Simulation summary

| formula | symmetry | method | result |
|---|---|---|---|
| N2O2S2Se | C2/c, #15 | rev-vdW-DF2 | calculated electronic band gap 1.3 eV |
| AuGe3La2Pd4 | P-4m2, #115 | DFT-r2SCAN | La-site Vzz -2.60 ×10²¹ V/m²; EFG asymmetry (La) 0.36; La quadrupolar coupling magnitude 12.9 MHz; position of the highest-frequency peak in the lanthanum NQR spectrum 2.73 MHz |